Calculated properties

- K3RbSnGeAs4 (P1): MACE-MPA-0 (machine-learned potential) volume of the unit cell 338.6 Å³, number of formula units Z 1, volume per atom 33.86 Å³
- C14 Laves phase NbFe2: r²SCAN-L volume of the unit cell (12 atoms) 158.3 Å³, volume per atom 13.19 Å³
- CdZnSSe (P-4m2): PET-OMat-S (machine-learned potential) volume of the unit cell 198.2 Å³, number of formula units Z 2
- Ga6N5As (R32): GFN1-xTB (tight binding) volume of the unit cell (hexagonal axes, Z = 3) 587.4 Å³
- BaSrNb2O6 (P4/mmm): r2SCAN volume of the unit cell 134.6 Å³, number of formula units Z 1
- Sr3Ge2N2 (P21/m): PBEsol volume of the unit cell (14 atoms) 303.7 Å³, volume per atom 21.69 Å³
- Ba6SiGeO10 (I-42m): PBEsol volume of the unit cell 607.7 Å³, number of atoms in the cell 36
- AuLi (Pmma): r2SCAN volume of the unit cell 60.31 Å³, number of formula units Z 2
- Pd2TeSeS2 (P1): r2SCAN volume of the unit cell 552.5 Å³, number of atoms in the cell 24
- Ba4Re2O9(BO3) (Cm): r2SCAN volume of the unit cell (Z = 2) 548.0 Å³, volume per atom 14.42 Å³
- BaAu4Sb4 (P42/n): r²SCAN+rVV10 volume of the unit cell (Z = 2) 478.4 Å³
- K2CuMnF6 (Cmmm): r²SCAN+U volume of the unit cell 276.4 Å³, number of atoms in the cell 20
- Sc2InAl2N5 (R3m): r2SCAN volume of the unit cell (hexagonal axes) 311.7 Å³, number of formula units Z 3, volume per atom 10.39 Å³
- Mo4IrRhCo2 (P4/mmm): r2SCAN volume of the unit cell 109.6 Å³, number of atoms in the cell 8
- double perovskite MgLa2TiO6: PET-OMat-S (machine-learned potential) volume of the unit cell (Z = 2) 250.2 Å³
- TiAl4 (R-3m): AM05 volume of the unit cell (hexagonal axes, 15 atoms) 244.3 Å³
- Sc5GaTe4 (I4/m): MACE-MPA-0 (machine-learned potential) volume of the unit cell (Z = 2) 494.6 Å³
- In2AlSb3 (Cm): PET-OMat-S (machine-learned potential) volume of the unit cell (Z = 2) 321.1 Å³
- NaAsF4 (R-3m): PET-MAD-S 1.6 (machine-learned potential) volume of the unit cell (hexagonal axes) 226.9 Å³, number of formula units Z 3, volume per atom 12.60 Å³
- Zr4AgZn3 (P4/mmm): r²SCAN+SOC volume of the unit cell (Z = 1) 150.2 Å³
- AgIn2Te3I (Cm): r²SCAN+rVV10 volume of the unit cell (14 atoms) 506.0 Å³
- YScZnAg (P4mm): PBEsol volume of the unit cell (4 atoms) 81.78 Å³
- KNa2SbO4 (I-42m): r2SCAN volume of the unit cell (Z = 2) 258.4 Å³
- SmAuBi2 (P4/nmm): PBEsol volume of the unit cell 205.6 Å³, number of atoms in the cell 8